- AgTi₄ in I4/mmm, [100]–[001] shear strain: +4.5%: PET-OMat-S (machine-learned potential) frequency of the lowest Γ-point optical mode (negative values denote imaginary frequencies) 89.39 cm⁻¹
- Ti₃MoN₂ in Imm2: GGA-PBEsol frequency of the lowest Γ-point optical mode (negative values denote imaginary frequencies) 176.1 cm⁻¹, dimensionless electron–phonon coupling λel-ph 0.567, mean free path le of conduction electrons at room temperature 2.483 nm
- Ra₂ZnSeO₆ in Fm3̄m: HSE06 frequency of the lowest Γ-point optical mode (negative values denote imaginary frequencies) 59.55 cm⁻¹
- GaTeH in P1̄: rVV10 frequency of the lowest Γ-point optical mode (negative values denote imaginary frequencies) 44.16 cm⁻¹